First-principles data

We ran r²SCAN+rVV10, with faces that a learned potential relaxed and DFT didn't on CaF2 in P-62m, hexagonal and found that its formation energy of a 5 nm nanoparticle from MLIP-relaxed slabs (no DFT relaxation) is -4.185 eV atom⁻¹.